DFT results

Compound & Symmetry & Case & Method & Remark & Result & lab value \\
\hline
Pd7InTe2 & I4/mmm & - & r²SCAN & - & calculated E$_{g}$ 0.00 eV & - \\
Ba3CdPu2O9 & P-3m1 & - & r²SCAN & - & m$_{h}$* (ab plane) 17 m_0; hole eff. mass (c direction) 12 m_0 & - \\
LaRh$_{3}$Sn$_{2}$ & P6mm & - & r²SCAN & - & average Bader volume of La 22.8 Å3; average Bader volume of Rh 19.9 Å3; average Bader volume of Sn 19.6 Å3 & - \\
BaSrCrO$_{4}$ & P2$_{1}$/m & - & r²SCAN+U & - & Ba-site V$_{zz}$ -7.87 ×10²¹ V/m²; η of the EFG at Ba 0.38; Ba quadrupolar coupling magnitude 44.9 MHz; highest-frequency Ba NQR line 23.0 MHz; Sr-site V$_{zz}$ -6.28 ×10²¹ V/m²; η of the EFG at Sr 0.45 & - \\
YZrSn & P4/nmm & - & r²SCAN & - & modulus of the Zr atomic spin moment with SO coupling 0.19 μ_B; net μ$_{spin}$ (SOC) 0.22 μB per formula unit & - \\
BCuIr$_{2}$Y & P4/mmm, tetragonal & - & r²SCAN & - & Fermi-level density of states 0.15 per eV per atom & - \\
Co$_{2}$Pt$_{2}$Ni$_{3}$(11-20) surface & R-3m & 3.9 Å slab & PBEsol+DMFT & - & calculated E$_{g}$ 0.00 eV & - \\
dolomite CaMg(CO$_{3}$)$_{2}$ & - & - & BLYP & of the electrons alone, at long wavelengths & index of refraction 1.65; birefringence Δn 0.185 & refractive index = 1.62 (dolomite, at 589 nm, mean of principal indices), size of the birefringence = 0.179 (dolomite, at 589 nm) \\
AgAlSe2 & R-3m & neutral Se-on-Al antisite, 28-atom cell, from the pure elements & GGA-PBEsol & - & formation energy 3.29 eV & - \\
Ca2PtGaO6 & R-3 & at 8 GPa & HSE06 & - & average volume per atom 10.8 Å3/atom & - \\
Hf6Ta4Ga5Ge & C2/m & close pair & HSE06 & doubtful: it includes the strain energy of another functional's geometry & pair binding energy (negative = bound) 0.041 eV & - \\
CuAuSe$_{2}$S$_{2}$ & P2$_{1}$/m & - & r²SCAN & - & mean atoms-in-molecules (AIM) charge on Cu 0.51 e; mean atoms-in-molecules (AIM) charge on Au 0.29 e; mean atoms-in-molecules (AIM) charge on Se -0.01 e; mean atoms-in-molecules (AIM) charge on S -0.39 e & - \\